formula & symmetry & theory & RI & birefringence \\
\hline
Na$_{2}$AgAuSe$_{2}$ & C2/m, No. 12 & r2SCAN, of the electrons alone, at long wavelengths & 2.196 & 0.543 \\